Computed values

hexagonal GeSiO4 (space group No. 173); SevenNet-0 (machine-learned potential); conventional cell volume: 204.5 Å³; number of atoms in the cell: 12